Simulation summary

r2SCAN meta-GGA gives Ag$_{3}$Cu$_{2}$Au$_{3}$S$_{4}$ (R$\bar{3}$m) (remark: the crystal is unstable) an energy given off on taking up O2 of 3.42 eV per molecule. HSE06 hybrid DFT gives TlPaS3 (Fd-3m) a calculated band gap of 2.08 eV. DFT-LDA predicts that B2 MgAg (+4.5% (001) biaxial strain, out-of-plane dimension fixed) has a lowest optical phonon at the zone centre (negative if imaginary) of 187.7 cm⁻¹. r2SCAN meta-GGA gives lanthanum digermanide (LaGe$_{2}$) (I4/mmm) a density of 5.783 g/cm³, a mean distance to the nearest neighbour of 2.546 Å, a lattice constant a of 4.426 Å, a lattice constant c of 8.331 Å and a mean distance from the Ge site to its first shell of neighbours of 2.314 Å. As measured, LaGe2 (α-ThSi2 type, I41/amd) has a density of 7.059 g/cm³ (pycnometric). r²SCAN with the coupling to phonons predicts that Mo$_{2}$Al$_{3}$B$_{10}$ (P6/mmm) has a Sommerfeld coefficient γ in r2SCAN of 19.03 mJ/(mol K²). r²SCAN+rVV10 fit to orders, Monte Carlo gives Ba$_{3}$Mn$_{2}$Cd$_{4}$Sb$_{6}$ (C2/m) (transition: Néel) a Néel temperature by the fit to orders of 64 K. r2SCAN meta-GGA gives La$_{2}$AuZn$_{2}$Si (P$\bar{6}$m2) a density of 7.47 g/cm³, an energy above competing phases of 66 meV/atom, a cohesive energy of 3.81 eV/atom and a states at Fermi level of 0.55 per eV per atom. GW (G0W0@LDA) gives cubic CsPbCl3 (Pm-3m) a calculated band gap of 3.21 eV. r2SCAN meta-GGA predicts that MgPd$_{2}$Sn (P6$_{3}$/mmc) has a volume of 18.2 Å³ per atom. GGA-PBE gives Nb$_{2}$TiVSe$_{8}$ (C2/m) a net moment of 0.19 μB per atom. GGA-PBEsol gives B2NP (P-4m2) (+1% uniaxial strain along [001]) a transverse speed of sound in a polycrystal of 8.157 km/s and an elastic Debye temperature of 1298 K. r2SCAN meta-GGA gives SrCaNH (F-43m) a volume of 17.8 Å³ per atom.